With DFT (r2SCAN), we obtain for a dilute B solute on Si's site in ScMnSi2 (space group Pbam) (remark: with a chemical potential of -0.14 eV for the replaced atom) an enthalpy of dissolution of the solute from its elemental form of 0.96 eV.

Calculations on Mn at infinite dilution in Nb5Te4 (space group I4/m, tetragonal) with DFT (r2SCAN) (remark: it replaces Nb; with a chemical potential of 0.0 eV for the replaced atom) yield an enthalpy of dissolution of the solute from its elemental form of 0.05 eV.

With DFT (r2SCAN), we obtain for a dilute P solute in Y2RhSi2 (space group C2/m) (remark: it replaces Si; with a chemical potential of -1.41 eV for the replaced atom) an enthalpy of dissolution of the solute from its elemental form of -2.38 eV.

With DFT (r2SCAN), we obtain for Pd at infinite dilution in MnGaGe (space group P4/nmm, tetragonal) (remark: it replaces Mn; with a chemical potential of -0.4 eV for the replaced atom) an enthalpy of dissolution of the solute from its elemental form of -0.71 eV.

With DFT (r2SCAN), we obtain for a dilute O substitutional on N in rocksalt VN (space group Fm-3m, cubic) (remark: with a chemical potential of -1.58 eV for the replaced atom) an enthalpy of dissolution of the solute from its elemental form of -3.62 eV.

With DFT (r2SCAN), we obtain for a dilute B solute on Si's site in Ru5Si3 (space group Pbam) (remark: with a chemical potential of -1.32 eV for the replaced atom) an enthalpy of dissolution of the solute from its elemental form of 0.03 eV.

With DFT (r2SCAN), we obtain for Zn at infinite dilution in TiN (remark: it replaces Ti; with a chemical potential of -2.86 eV for the replaced atom) an enthalpy of dissolution of the solute from its elemental form of 1.08 eV.

Calculations on Si at infinite dilution in Sr11Ga4Sn3 (space group Fm-3m, cubic) with DFT (r2SCAN) (remark: it replaces Sr; with a chemical potential of 0.0 eV for the replaced atom) yield an enthalpy of dissolution of the solute from its elemental form of -1.68 eV.

With DFT (r2SCAN), we obtain for Sn at infinite dilution in C15 TiCo2 (remark: it replaces Ti; with a chemical potential of -0.82 eV for the replaced atom) an enthalpy of dissolution of the solute from its elemental form of -0.30 eV.

Calculations on Nb at infinite dilution in ZrCuSiAs (space group P4/nmm, tetragonal) with DFT (r2SCAN) (remark: it replaces Zr; with a chemical potential of -2.41 eV for the replaced atom) yield an enthalpy of dissolution of the solute from its elemental form of -1.08 eV.

Calculations on a dilute Al solute in Sc2Te (space group Pnma) with DFT (r2SCAN) (remark: it replaces Te; with a chemical potential of -2.72 eV for the replaced atom) yield an enthalpy of dissolution of the solute from its elemental form of -1.12 eV.

Calculations on Bi at infinite dilution in Ta2GaC MAX phase with DFT (r2SCAN) (remark: it replaces Ga; with a chemical potential of -0.21 eV for the replaced atom) yield an enthalpy of dissolution of the solute from its elemental form of 1.99 eV.

Calculations on Si at infinite dilution in Ti (space group P6/mmm, hexagonal) with DFT (r2SCAN) (remark: it replaces Ti) yield an enthalpy of dissolution of the solute from its elemental form of -1.20 eV, an E_sol at the solubility limit of 0.94 eV and a misfit volume ΔV of -4.8 Å³ per solute atom.

With DFT (r2SCAN), we obtain for Cu at infinite dilution in HoMn4Al8 (space group I4/mmm, tetragonal) (remark: it replaces Mn; with a chemical potential of -0.6 eV for the replaced atom) an enthalpy of dissolution of the solute from its elemental form of -0.43 eV.

With DFT (r2SCAN), we obtain for Cu at infinite dilution in Ta4N5 (space group I4/m, tetragonal) (remark: it replaces Ta; with a chemical potential of -1.7 eV for the replaced atom) an enthalpy of dissolution of the solute from its elemental form of 1.61 eV.

Calculations on Ni at infinite dilution in B2 RuSi with DFT (r2SCAN) (remark: it replaces Si; with a chemical potential of -1.3 eV for the replaced atom) yield an enthalpy of dissolution of the solute from its elemental form of -0.53 eV.

Calculations on Sb at infinite dilution in Zr2Si (space group I4/mcm, tetragonal) with DFT (r2SCAN) (remark: it replaces Si; with a chemical potential of -2.48 eV for the replaced atom) yield an enthalpy of dissolution of the solute from its elemental form of -1.96 eV.

With DFT (r2SCAN), we obtain for a dilute Sb solute in Sr3Al2Ge2 (space group Immm) (remark: it replaces Ge; with a chemical potential of -1.37 eV for the replaced atom) an enthalpy of dissolution of the solute from its elemental form of -1.85 eV.

With DFT (r2SCAN), we obtain for Si at infinite dilution in Ba2Mn3Sb2O2 (space group I4/mmm, tetragonal) (remark: it replaces Sb; with a chemical potential of -0.84 eV for the replaced atom) an enthalpy of dissolution of the solute from its elemental form of -0.16 eV.

With DFT (r2SCAN), we obtain for Cu at infinite dilution in C14 Laves phase TiFe2 (space group P6_3/mmc, hexagonal) (remark: it replaces Fe; with a chemical potential of -0.18 eV for the replaced atom) an enthalpy of dissolution of the solute from its elemental form of 0.37 eV.

With DFT (r2SCAN), we obtain for Al at infinite dilution in SrRh2Ga2 (space group Fddd, orthorhombic) (remark: it replaces Ga; with a chemical potential of -1.39 eV for the replaced atom) an enthalpy of dissolution of the solute from its elemental form of -1.50 eV.

Calculations on a dilute Cu solute in SrPdIn4 (space group Cmcm) with DFT (r2SCAN) (remark: it replaces Pd; with a chemical potential of -1.14 eV for the replaced atom) yield an enthalpy of dissolution of the solute from its elemental form of 0.04 eV.

Calculations on Cu at infinite dilution in LaScSb (space group I4/mmm, tetragonal) with r2SCAN+rVV10 (remark: it replaces Sb; with a chemical potential of -3.01 eV for the replaced atom) yield an enthalpy of dissolution of the solute from its elemental form of 0.21 eV.

Calculations on Co at infinite dilution in Ti3O (space group P-31c, trigonal) with DFT (r2SCAN) (remark: it replaces Ti; with a chemical potential of -0.14 eV for the replaced atom) yield an enthalpy of dissolution of the solute from its elemental form of 1.45 eV.

Calculations on Fe at infinite dilution in ordered W0.5Mo0.5 (space group Fd-3m, cubic) with DFT (r2SCAN) (remark: it replaces Mo; with a chemical potential of 0.0 eV for the replaced atom) yield an enthalpy of dissolution of the solute from its elemental form of 0.67 eV.

Calculations on a dilute La solute in CaPdIn (space group Pnma) with DFT (r2SCAN) (remark: it replaces Ca; with a chemical potential of -1.05 eV for the replaced atom) yield an enthalpy of dissolution of the solute from its elemental form of -1.40 eV.

Calculations on Si at infinite dilution in BaTiCuAs2 (space group I-4m2, tetragonal) with DFT (r2SCAN) (remark: it replaces As; with a chemical potential of -0.74 eV for the replaced atom) yield an enthalpy of dissolution of the solute from its elemental form of 0.42 eV.

With DFT (r2SCAN), we obtain for Ag at infinite dilution in L10 CoPt (remark: it replaces Co; with a chemical potential of -0.1 eV for the replaced atom) an enthalpy of dissolution of the solute from its elemental form of 0.73 eV.

Calculations on Mo at infinite dilution in NiAs-type PtBi with DFT (r2SCAN) (remark: it replaces Bi; with a chemical potential of -0.56 eV for the replaced atom) yield an enthalpy of dissolution of the solute from its elemental form of 1.34 eV.

With DFT (r2SCAN), we obtain for Si at infinite dilution in tetragonal MoB (remark: it replaces B; with a chemical potential of -1.05 eV for the replaced atom) an enthalpy of dissolution of the solute from its elemental form of 0.80 eV.

With DFT (r2SCAN), we obtain for W at infinite dilution in GdFeO3-type SrRuO3 (remark: it replaces Ru; with a chemical potential of -1.27 eV for the replaced atom) an enthalpy of dissolution of the solute from its elemental form of -5.75 eV.

Calculations on Al at infinite dilution in YCu2 (space group Imma, orthorhombic) with DFT (r2SCAN) (remark: it replaces Cu; with a chemical potential of -0.25 eV for the replaced atom) yield an enthalpy of dissolution of the solute from its elemental form of -0.67 eV.